Calculated properties

| crystal | space group | theory | states at the Fermi level per eV per atom of its element (Y 4d) | states at the Fermi level per eV per atom of its element (Ge 4s) | states at the Fermi level per eV per atom of its element (Ge 4p) |
|---|---|---|---|---|---|
| Y4Ge3 | I-43d, no. 220 | r2SCAN meta-GGA | 0.086 | 0.001 | 0.006 |